- Fe2PtAl (F-43m, cubic): r2SCAN meta-GGA magnetic moment per atom 1.33 μB per atom
- La2TcFeSi2 (P-4m2, tetragonal): r2SCAN meta-GGA (remark: the magnetic order is undecided) magnetic moment per atom 0.33 μB per atom
- Zr3Co8Al (P3m1, trigonal): r2SCAN meta-GGA magnetic moment per atom 0.00 μB per atom
- Sr2MnO2Cl2 (I4/mmm, tetragonal): DFT-LDA magnetic moment per atom 0.62 μB per atom